At the r2SCAN+U level, CaMn4O6 (P21) shows a logarithmic volume derivative of the magnetic moment of 0.14 and an inverse volume compressibility of 131 GPa.

At the DFT (r2SCAN) level, NaRu2O4 (Pnma) shows a logarithmic volume derivative of the magnetic moment of 0.55 and an inverse volume compressibility of 174 GPa.

According to DFT (r2SCAN), Mn2Pd8Al (C2/m) has a logarithmic volume derivative of the magnetic moment of 0.35 and an inverse volume compressibility of 163 GPa.

According to DFT (r2SCAN), Sc6Zr2N (C2/c) has a logarithmic volume derivative of the magnetic moment of 0.36 and an inverse volume compressibility of 75.2 GPa.

According to DFT (r2SCAN), La9MgIn2 (P4/mmm) has a logarithmic volume derivative of the magnetic moment of 23.2 and an inverse volume compressibility of 32.9 GPa.

At the DFT (r2SCAN) level, La2Cr2Si2N (C2/m) shows a logarithmic volume derivative of the magnetic moment of 1.07 and an inverse volume compressibility of 95.1 GPa.

According to DFT (r2SCAN), MgTiCuIn (P4mm) has a logarithmic volume derivative of the magnetic moment of 0.61 and an inverse volume compressibility of 81.0 GPa.